Computed values

Crystal	Symmetry	Case	Theory	Vacuum work function [eV]
hexagonal Y3PtGa3Sn2	P-62m, #189	(10-10) surface plane, 18.8 Å film	optB88-vdW	3.4
Mn5Ga	Cmmm	(131) surface	DFT-r2SCAN	4.4
La2Bi	I4/mmm	(110) surface, ending in LaBi over La	r2SCAN+rVV10	3.3
orthorhombic SrMg2Au	Cmcm, #63	(010) surface plane, top layer Sr, then 2 Mg	DFT-r2SCAN	2.5
monoclinic Cu3O4	P21/c, #14	(10-1) surface plane	DFT-r2SCAN	6.2
monoclinic MnTa2Se6	C2/m, #12	(40-1) surface plane, top layer Se, then Ta	r2SCAN+rVV10	5.2
cubic ZrPd3	Pm-3m, #221	(221) surface plane	DFT-r2SCAN	4.2
orthorhombic TbRuB2	Pnma, #62	(101) surface plane, top layer Tb2Ru, then 2 B	DFT-r2SCAN	2.5